* ThOs4As12 (space group Im-3), at 300 K: r²SCAN isotopically pure lattice thermal conductivity 5.3 W m⁻¹ K⁻¹, constant-volume heat capacity 2.09 MJ/(m³ K), anharmonic phonon linewidth as a percentage of phonon frequency (weighted by heat capacity) 0.70, 3rd-order/2nd-order force ratio in percent for thermal displacements with classical statistics 13